## Y5Sn3 (P63/mcm)
rVV10 results
magnetic moment per formula unit: 0.00 μB

## SrRu2P2 (#139)
r2SCAN+rVV10 results
total magnetic moment: 0.00 μB/formula unit

## CoZnSn2 (#164)
DFT (PBEsol) results
total spin moment: 0.00 μB per formula unit

## SrMnNiGe2 (#5)
DFT (PBEsol) results
remark: another spin order may be lower
magnetic moment: 1.50 μB per formula unit

## Mo3MnAl2C2 (P3m1)
DFT (r2SCAN) results
total spin moment: 2.2 μB/formula unit

## GdRhF6 (#148)
DFT (r2SCAN) results
total spin moment per formula unit: 7.00 μB

## CoSb3C8N8H20F24 (#1)
r2SCAN+rVV10 results
remark: the magnetic order is undecided
magnetic moment: 2.00 μB per formula unit

## Ag2MnSi2O6 (#43)
PBE+U results
remark: another spin order may be lower
net moment: 5.00 μB/formula unit

## thortveitite-type indium germanate
DFT (r2SCAN) results
total spin moment per formula unit: 0.00 μB

## L10 iron platinum (#123)
RPBE results
net magnetic moment: 3.37 μB per formula unit

## Y2CTe (#194)
DFT (r2SCAN) results
total spin moment per formula unit: 0.00 μB

## Au4Co2Pd3Sb3 (#156)
vdW-DF results
remark: another spin order may be lower
net moment per formula unit: 3.33 μB

## FeRhPd2 (#123)
DFT (r2SCAN) results
remark: another spin order may be lower
magnetic moment: 4.99 μB/formula unit

## MnNi3Ga2 (#164)
hybrid DFT (HSE06) results
remark: other calculations of this phase find no net moment
magnetic moment per formula unit: 5.74 μB

## PdV2Te6 (#12)
r2SCAN+D3(BJ) results
remark: other calculations of this phase find no net moment
total spin moment per formula unit: 3.33 μB

## Ru2CoNi (#156)
DFT (PBE) results
remark: another spin order may be lower
magnetic moment: 2.02 μB per formula unit